* KCuVN2 in P-4m2: r²SCAN (remark: another spin order may be lower) total magnetic moment per formula unit 1.00 μB
* TiCrAs2 in P-3m1: PBEsol total magnetic moment per formula unit 0.00 μB
* trigonal AlCOSc in P3m1, No. 156: r²SCAN total magnetic moment per formula unit 0.00 μB
* rhombohedral SbSc₂Te in R3̄m, No. 166: r²SCAN total magnetic moment per formula unit 0.00 μB
* orthorhombic GdIn₃MgPt in Pmma, No. 51: PBE+U total magnetic moment per formula unit 0.00 μB
* Ti2Fe3Al in P63/mmc: r²SCAN total magnetic moment per formula unit 3.53 μB
* tetragonal Sr₂RhO₄ (distrontium rhodate) in I4/mmm, No. 139: vdW-DF-cx total magnetic moment per formula unit 0.47 μB
* cubic CoCuSi₂ in Fm3̄m, No. 225: r²SCAN+rVV10 total magnetic moment per formula unit 0.00 μB